Calculated properties

AlSc3N4 (space group Pmmm, orthorhombic) was studied in rev-vdW-DF2, where its unit cell volume equals 85.52 Å³ and its number of formula units Z equals 1.

InPdSc (space group Cmcm, orthorhombic) was studied in r2SCAN, where its unit cell volume equals 228.6 Å³ and its number of formula units Z equals 4.

Within r2SCAN, cuprite cuprous oxide is found to have a unit cell volume (6 atoms) of 76.54 Å³.

Within r2SCAN, GdSeF (space group P4/nmm, tetragonal) is found to have a unit cell volume (6 atoms) of 109.9 Å³.

Within SCAN, Mo2TiHf (space group Fm-3m, cubic) is found to have a unit cell volume of 266.4 Å³ and a number of formula units Z of 4.

InN (indium nitride) (space group P-6m2, hexagonal) was studied in LDA, where its unit cell volume (Z = 1) equals 25.21 Å³.

Within HSE06, stannite-type copper cobalt tin sulfide is found to have a unit cell volume (Z = 2) of 319.5 Å³ and a volume per atom of 19.97 Å³.

BaSrSnO4 (space group Cmc21) was studied in PBEsol, where its unit cell volume (Z = 4) equals 435.5 Å³.

Within SevenNet-l3i5 (machine-learned potential), Ni2PtPdSi4 (space group Pm, monoclinic) is found to have a unit cell volume (8 atoms) of 109.9 Å³.

Within r2SCAN, ZnPb3S2Se2 (space group R3m, rhombohedral) is found to have a unit cell volume (hexagonal axes) of 624.4 Å³, a number of atoms in the cell of 24 and a volume per atom of 26.02 Å³.

Within r2SCAN, NbLaBa2O6 (space group C2/m, monoclinic) is found to have a unit cell volume (20 atoms) of 323.2 Å³.

Ba3TaP3O (space group Pnma) was studied in r2SCAN+rVV10, where its unit cell volume (32 atoms) equals 960.3 Å³.

Within r2SCAN, Ni2MgP2 (space group I4/mmm, tetragonal) is found to have a unit cell volume (Z = 2) of 131.0 Å³ and a volume per atom of 13.10 Å³.

RhRu2V5 (space group I4/mmm, tetragonal) was studied in r2SCAN, where its unit cell volume equals 214.9 Å³, its number of formula units Z equals 2 and its volume per atom equals 13.43 Å³.

MoNbS4 (space group Cm, monoclinic) was studied in rev-vdW-DF2, where its unit cell volume (Z = 2) equals 220.3 Å³.

Pb5C4Ge (space group Imm2, orthorhombic) was studied in r2SCAN, where its unit cell volume (20 atoms) equals 419.4 Å³.